DFT results

Within DFT-r2SCAN, Ge2MgPdRu (I-4m2, no. 119) is found to have a ΔHf of -0.3 eV per atom.
Within LAK, C4H6O (C2/c, no. 15) (remark: doubtful: it includes the strain energy of another functional's geometry) is found to have a ΔHf of -0.3 eV per atom.